Calculated properties

With r2SCAN, we obtain for Pt6CuSn (Fm-3m) a 400–700 nm absorption cross section per volume of a sphere in water in the small-particle limit of 13 μm²/μm³ and a 700–1350 nm absorption cross section per volume of a sphere in water in the small-particle limit of 3.7 μm²/μm³.

Calculations on Ti₃Ta₂C₄ (C2/m, #12) with r2SCAN yield a 400–700 nm absorption cross section per volume of a sphere in water in the small-particle limit of 13 μm²/μm³ and a 700–1350 nm absorption cross section per volume of a sphere in water in the small-particle limit of 5.2 μm²/μm³.

Calculations on Mg5Rh3 (Cmmm) with r2SCAN yield a 400–700 nm absorption cross section per volume of a sphere in water in the small-particle limit of 24 μm²/μm³ and a 700–1350 nm absorption cross section per volume of a sphere in water in the small-particle limit of 4.8 μm²/μm³.

Calculations on La₃Mg₃Ru₂ (C2/m, #12) with r2SCAN yield a 400–700 nm absorption cross section per volume of a sphere in water in the small-particle limit of 18 μm²/μm³ and a 700–1350 nm absorption cross section per volume of a sphere in water in the small-particle limit of 6.1 μm²/μm³.

With r2SCAN, we obtain for Ba₂Pd₄AgSb₃ (P-4m2, #115) a 400–700 nm absorption cross section per volume of a sphere in water in the small-particle limit of 25 μm²/μm³ and a 700–1350 nm absorption cross section per volume of a sphere in water in the small-particle limit of 9.8 μm²/μm³.

With r2SCAN, we obtain for YPt₇Si₂ (I4/mmm, #139) a 400–700 nm absorption cross section per volume of a sphere in water in the small-particle limit of 12 μm²/μm³ and a 700–1350 nm absorption cross section per volume of a sphere in water in the small-particle limit of 5.4 μm²/μm³.

With r2SCAN, we obtain for Ca₂GaN (P2₁/m, #11) a 400–700 nm absorption cross section per volume of a sphere in water in the small-particle limit of 26 μm²/μm³ and a 700–1350 nm absorption cross section per volume of a sphere in water in the small-particle limit of 7.6 μm²/μm³.

With r2SCAN, we obtain for Sc₃RuC₄ (Immm, #71) a 400–700 nm absorption cross section per volume of a sphere in water in the small-particle limit of 13 μm²/μm³ and a 700–1350 nm absorption cross section per volume of a sphere in water in the small-particle limit of 4.0 μm²/μm³.

With r2SCAN, we obtain for AgPtO₃ (R-3, #148) a 400–700 nm absorption cross section per volume of a sphere in water in the small-particle limit of 9.3 μm²/μm³ and a 700–1350 nm absorption cross section per volume of a sphere in water in the small-particle limit of 17 μm²/μm³.

Calculations on CaAuGa2Al (Imm2) with r2SCAN yield a 400–700 nm absorption cross section per volume of a sphere in water in the small-particle limit of 12 μm²/μm³ and a 700–1350 nm absorption cross section per volume of a sphere in water in the small-particle limit of 6.4 μm²/μm³.

With r2SCAN, we obtain for Ag₈Se (I4/mmm, #139) a 400–700 nm absorption cross section per volume of a sphere in water in the small-particle limit of 24 μm²/μm³ and a 700–1350 nm absorption cross section per volume of a sphere in water in the small-particle limit of 5.0 μm²/μm³.

Calculations on KTh₂Se₆ (Immm, #71) with r2SCAN+rVV10 yield a 400–700 nm absorption cross section per volume of a sphere in water in the small-particle limit of 14 μm²/μm³ and a 700–1350 nm absorption cross section per volume of a sphere in water in the small-particle limit of 2.7 μm²/μm³.

With r2SCAN, we obtain for Mg₂AgAl₂ (C2/m, #12) a 400–700 nm absorption cross section per volume of a sphere in water in the small-particle limit of 6.6 μm²/μm³ and a 700–1350 nm absorption cross section per volume of a sphere in water in the small-particle limit of 2.3 μm²/μm³.

With r2SCAN, we obtain for SrPdZn₂Ge (Imm2, #44) a 400–700 nm absorption cross section per volume of a sphere in water in the small-particle limit of 22 μm²/μm³ and a 700–1350 nm absorption cross section per volume of a sphere in water in the small-particle limit of 6.0 μm²/μm³.

With r2SCAN, we obtain for ZnGaSn (I4mm) a 400–700 nm absorption cross section per volume of a sphere in water in the small-particle limit of 2.7 μm²/μm³ and a 700–1350 nm absorption cross section per volume of a sphere in water in the small-particle limit of 0.81 μm²/μm³.

With r2SCAN, we obtain for LaY2Mg3Ir2Pt (Amm2) a 400–700 nm absorption cross section per volume of a sphere in water in the small-particle limit of 16 μm²/μm³ and a 700–1350 nm absorption cross section per volume of a sphere in water in the small-particle limit of 4.9 μm²/μm³.

Calculations on Sc₂Ni₃B₆ (Cmmm, #65) with r2SCAN yield a 400–700 nm absorption cross section per volume of a sphere in water in the small-particle limit of 18 μm²/μm³ and a 700–1350 nm absorption cross section per volume of a sphere in water in the small-particle limit of 4.6 μm²/μm³.

With r2SCAN, we obtain for SrPd₃Al₅ (Cmcm, #63) a 400–700 nm absorption cross section per volume of a sphere in water in the small-particle limit of 26 μm²/μm³ and a 700–1350 nm absorption cross section per volume of a sphere in water in the small-particle limit of 3.9 μm²/μm³.

With r2SCAN+rVV10, we obtain for La3Bi (Pm-3m) a 400–700 nm absorption cross section per volume of a sphere in water in the small-particle limit of 23 μm²/μm³ and a 700–1350 nm absorption cross section per volume of a sphere in water in the small-particle limit of 4.4 μm²/μm³.

Calculations on Sr2Cu3GaAl4 (P-4m2) with r2SCAN yield a 400–700 nm absorption cross section per volume of a sphere in water in the small-particle limit of 23 μm²/μm³ and a 700–1350 nm absorption cross section per volume of a sphere in water in the small-particle limit of 5.5 μm²/μm³.

Calculations on HfPtGa₅ (P4/mmm, #123) with r2SCAN yield a 400–700 nm absorption cross section per volume of a sphere in water in the small-particle limit of 14 μm²/μm³ and a 700–1350 nm absorption cross section per volume of a sphere in water in the small-particle limit of 4.1 μm²/μm³.

With r2SCAN+rVV10, we obtain for La2MgSb4 (P-4m2) a 400–700 nm absorption cross section per volume of a sphere in water in the small-particle limit of 12 μm²/μm³ and a 700–1350 nm absorption cross section per volume of a sphere in water in the small-particle limit of 9.4 μm²/μm³.

Calculations on Mg₄NiPd₃ (R-3m, #166) with r2SCAN yield a 400–700 nm absorption cross section per volume of a sphere in water in the small-particle limit of 27 μm²/μm³ and a 700–1350 nm absorption cross section per volume of a sphere in water in the small-particle limit of 4.5 μm²/μm³.

Calculations on Au₃In₂Sn₂ (C2/m, #12) with r2SCAN yield a 400–700 nm absorption cross section per volume of a sphere in water in the small-particle limit of 11 μm²/μm³ and a 700–1350 nm absorption cross section per volume of a sphere in water in the small-particle limit of 2.5 μm²/μm³.

Calculations on ScMg₅ (P4/mmm, #123) with r2SCAN yield a 400–700 nm absorption cross section per volume of a sphere in water in the small-particle limit of 9.3 μm²/μm³ and a 700–1350 nm absorption cross section per volume of a sphere in water in the small-particle limit of 2.6 μm²/μm³.

With r2SCAN, we obtain for LuRh3C (Pm-3m) a 400–700 nm absorption cross section per volume of a sphere in water in the small-particle limit of 11 μm²/μm³ and a 700–1350 nm absorption cross section per volume of a sphere in water in the small-particle limit of 3.8 μm²/μm³.

Calculations on Mg₅Ir₃ (Cmmm, #65) with r2SCAN yield a 400–700 nm absorption cross section per volume of a sphere in water in the small-particle limit of 23 μm²/μm³ and a 700–1350 nm absorption cross section per volume of a sphere in water in the small-particle limit of 3.8 μm²/μm³.

Calculations on Hf₃Ni₇As₄ (C2/m, #12) with r2SCAN yield a 400–700 nm absorption cross section per volume of a sphere in water in the small-particle limit of 13 μm²/μm³ and a 700–1350 nm absorption cross section per volume of a sphere in water in the small-particle limit of 4.7 μm²/μm³.

Calculations on Y₃Ni₇B₂ (P6₃/mmc, #194) with r2SCAN yield a 400–700 nm absorption cross section per volume of a sphere in water in the small-particle limit of 16 μm²/μm³ and a 700–1350 nm absorption cross section per volume of a sphere in water in the small-particle limit of 4.5 μm²/μm³.

Calculations on EuAcS₂ (P4/mmm, #123) with r2SCAN+rVV10 yield a 400–700 nm absorption cross section per volume of a sphere in water in the small-particle limit of 25 μm²/μm³ and a 700–1350 nm absorption cross section per volume of a sphere in water in the small-particle limit of 25 μm²/μm³.

Calculations on ordered Ba₀.₅Ca₀.₅LaSe₂ (P2/m, #10) with r2SCAN+rVV10 yield a 400–700 nm absorption cross section per volume of a sphere in water in the small-particle limit of 9.0 μm²/μm³ and a 700–1350 nm absorption cross section per volume of a sphere in water in the small-particle limit of 28 μm²/μm³.

Calculations on Mg₆Rh₂Pd (P-3m1, #164) with r2SCAN yield a 400–700 nm absorption cross section per volume of a sphere in water in the small-particle limit of 22 μm²/μm³ and a 700–1350 nm absorption cross section per volume of a sphere in water in the small-particle limit of 5.6 μm²/μm³.